[DFT (r2SCAN)] orthorhombic MgPd₅Pt₂ (space group Pbam): orbital-resolved DOS at EF for Pd 4d (eV⁻¹ per Pd atom) = 1.22, orbital-resolved DOS at EF for Pt 5d (eV⁻¹ per Pt atom) = 1.40
[r2SCAN+rVV10] tetragonal LaAuBi₂ (space group P4/nmm): orbital-resolved DOS at EF for La 5d (eV⁻¹ per La atom) = 0.25, orbital-resolved DOS at EF for La 4f (eV⁻¹ per La atom) = 0.13, orbital-resolved DOS at EF for Au 5d (eV⁻¹ per Au atom) = 0.061, orbital-resolved DOS at EF for Bi 6s (eV⁻¹ per Bi atom) = 0.024, orbital-resolved DOS at EF for Bi 6p (eV⁻¹ per Bi atom) = 0.43
[DFT (r2SCAN)] hexagonal Sc₆Bi₂As (space group P-62m): orbital-resolved DOS at EF for Sc 3d (eV⁻¹ per Sc atom) = 0.68, orbital-resolved DOS at EF for Bi 6s (eV⁻¹ per Bi atom) = 0.012, orbital-resolved DOS at EF for Bi 6p (eV⁻¹ per Bi atom) = 0.087, orbital-resolved DOS at EF for As 4s (eV⁻¹ per As atom) = 0.012, orbital-resolved DOS at EF for As 4p (eV⁻¹ per As atom) = 0.040
[DFT (r2SCAN)] trigonal ZrPd₃Zn₂ (space group P-3m1): orbital-resolved DOS at EF for Zr 4d (eV⁻¹ per Zr atom) = 1.08, orbital-resolved DOS at EF for Pd 4d (eV⁻¹ per Pd atom) = 0.24, orbital-resolved DOS at EF for Zn 3d (eV⁻¹ per Zn atom) = 0.008
[DFT (r2SCAN)] orthorhombic ZrMoGa (space group Imma): orbital-resolved DOS at EF for Zr 4d (eV⁻¹ per Zr atom) = 1.11, orbital-resolved DOS at EF for Mo 4d (eV⁻¹ per Mo atom) = 0.72, orbital-resolved DOS at EF for Ga 4s (eV⁻¹ per Ga atom) = 0.013, orbital-resolved DOS at EF for Ga 4p (eV⁻¹ per Ga atom) = 0.15
[DFT (r2SCAN)] tetragonal Zr₂Ga₂Al (space group P4/mbm): orbital-resolved DOS at EF for Zr 4d (eV⁻¹ per Zr atom) = 0.60, orbital-resolved DOS at EF for Ga 4s (eV⁻¹ per Ga atom) = 0.004, orbital-resolved DOS at EF for Ga 4p (eV⁻¹ per Ga atom) = 0.096, orbital-resolved DOS at EF for Al 3p (eV⁻¹ per Al atom) = 0.082
[DFT (r2SCAN)] monoclinic Sc₂Ni₂Al (space group C2/c): orbital-resolved DOS at EF for Sc 3d (eV⁻¹ per Sc atom) = 0.77, orbital-resolved DOS at EF for Ni 3d (eV⁻¹ per Ni atom) = 0.36, orbital-resolved DOS at EF for Al 3p (eV⁻¹ per Al atom) = 0.59
[DFT (r2SCAN)] YMgRh2 (space group P4/mmm): orbital-resolved DOS at EF for Y 4d (eV⁻¹ per Y atom) = 0.23, orbital-resolved DOS at EF for Rh 4d (eV⁻¹ per Rh atom) = 0.37
[DFT (r2SCAN)] tetragonal Y₂Rh₅Sb₂ (space group P4/mmm): orbital-resolved DOS at EF for Y 4d (eV⁻¹ per Y atom) = 0.33, orbital-resolved DOS at EF for Rh 4d (eV⁻¹ per Rh atom) = 0.89, orbital-resolved DOS at EF for Sb 5s (eV⁻¹ per Sb atom) = 0.031, orbital-resolved DOS at EF for Sb 5p (eV⁻¹ per Sb atom) = 0.21
[DFT (r2SCAN)] monoclinic Ba₂CaSn₂ (space group C2/m): orbital-resolved DOS at EF for Ba 5d (eV⁻¹ per Ba atom) = 0.071, orbital-resolved DOS at EF for Ca 3d (eV⁻¹ per Ca atom) = 0.046, orbital-resolved DOS at EF for Sn 5s (eV⁻¹ per Sn atom) = 0.004, orbital-resolved DOS at EF for Sn 5p (eV⁻¹ per Sn atom) = 0.083
[DFT (r2SCAN)] MnNi9Zn2 (space group P4/mmm): orbital-resolved DOS at EF for Mn 3d (eV⁻¹ per Mn atom) = 0.39, orbital-resolved DOS at EF for Ni 3d (eV⁻¹ per Ni atom) = 0.68, orbital-resolved DOS at EF for Zn 3d (eV⁻¹ per Zn atom) = 0.025
[r2SCAN+rVV10] orthorhombic La₄GeAsN (space group Cmcm): orbital-resolved DOS at EF for La 5d (eV⁻¹ per La atom) = 0.73, orbital-resolved DOS at EF for La 4f (eV⁻¹ per La atom) = 0.084, orbital-resolved DOS at EF for Ge 4s (eV⁻¹ per Ge atom) = 0.006, orbital-resolved DOS at EF for Ge 4p (eV⁻¹ per Ge atom) = 0.15, orbital-resolved DOS at EF for As 4s (eV⁻¹ per As atom) = 0.006, orbital-resolved DOS at EF for As 4p (eV⁻¹ per As atom) = 0.086
[DFT (r2SCAN)] monoclinic La₃Y₃Al₂₂ (space group Cm): orbital-resolved DOS at EF for La 5d (eV⁻¹ per La atom) = 0.35, orbital-resolved DOS at EF for La 4f (eV⁻¹ per La atom) = 0.13, orbital-resolved DOS at EF for Y 4d (eV⁻¹ per Y atom) = 0.37, orbital-resolved DOS at EF for Al 3p (eV⁻¹ per Al atom) = 0.18
[DFT (r2SCAN)] cubic Zr₆Cu₁₆Al₇ (space group Fm-3m): orbital-resolved DOS at EF for Zr 4d (eV⁻¹ per Zr atom) = 0.98, orbital-resolved DOS at EF for Cu 3d (eV⁻¹ per Cu atom) = 0.11, orbital-resolved DOS at EF for Al 3p (eV⁻¹ per Al atom) = 0.29
[r2SCAN+rVV10] Ba2IrSnN (space group P4/mmm): orbital-resolved DOS at EF for Ba 5d (eV⁻¹ per Ba atom) = 0.25, orbital-resolved DOS at EF for Ir 5d (eV⁻¹ per Ir atom) = 0.67, orbital-resolved DOS at EF for Sn 5s (eV⁻¹ per Sn atom) = 0.054, orbital-resolved DOS at EF for Sn 5p (eV⁻¹ per Sn atom) = 1.60, orbital-resolved DOS at EF for N 2p (eV⁻¹ per N atom) = 0.23
[DFT (r2SCAN)] tetragonal AgAuIn₄ (space group P4/mmm): orbital-resolved DOS at EF for Ag 4d (eV⁻¹ per Ag atom) = 0.045, orbital-resolved DOS at EF for Au 5d (eV⁻¹ per Au atom) = 0.075, orbital-resolved DOS at EF for In 5s (eV⁻¹ per In atom) = 0.093, orbital-resolved DOS at EF for In 5p (eV⁻¹ per In atom) = 0.32